Computed values

r2SCAN + SOC predicts that free holes in wurtz-kesterite Ag2ZnSiS4 has a Seebeck coefficient at 300 K (doping 1e+18 per cm³) of 517 μV/K, a Seebeck coefficient at 300 K (doping 1e+19 per cm³) of 323 μV/K, a Seebeck coefficient at 300 K (doping 1e+20 per cm³) of 165 μV/K and a Seebeck coefficient at 300 K (doping 1e+21 per cm³) of 94 μV/K. DFT-PBEsol predicts that MnCuNi2Al4 (P4/mmm, #123) has an elastic constant C13 of 126.2 GPa, an elastic constant C33 of 173.4 GPa, an elastic constant C44 of 111.2 GPa, a largest spin moment on one atom of 2.335 μB, a Poisson's ratio (Hill average) of 0.288 and a longitudinal speed of sound in a polycrystal of 6.477 km/s. DFT-PBEsol gives Ga4C2SSe (I-4, #82) a mean electron effective mass of 0.30 electron masses. AM05 gives α-USi2 a net magnetic moment of 0.0 μB per atom. DFT (r2SCAN) predicts that HfGaIr2 (Fm-3m) has a volume of 16 Å³ per atom. r2SCAN+rVV10 gives cubic SrTl(110) on top of rhombohedral BaTiO3(11-20) (remark: this method failed a lab check: work of separation) a work of separation of 1.69 J/m². SevenNet-l3i5 (machine-learned potential) predicts that Lu2SnN (R-3m, #166) has an elastic constant C44 of 55.63 GPa, a Poisson's ratio (Hill average) of 0.331, a longitudinal speed of sound in a polycrystal of 4.341 km/s, a transverse speed of sound in a polycrystal of 2.184 km/s and an elastic Debye temperature of 272.5 K. r2SCAN+rVV10 predicts that amorphous HfTiLuOx (Hf:Ti:Lu = 60:35:5) (remark: a learned potential made the glass) has a density of 7.667 g/cm³, a Young's modulus of 133.901 GPa, a mean coordination of the cations of 6.198, a mean bond length of 2.063 Å and a formation energy of -3.587 eV/atom.